Compound & Symmetry & Method & Electronic specific heat coefficient [mJ/(mol K²)] \\
\hline
TiNbCr$_4$ & No. 216 & PBEsol+DMFT & 10.680 \\
NiAgIr$_3$ & No. 8 & PBEsol+DMFT & 18.130 \\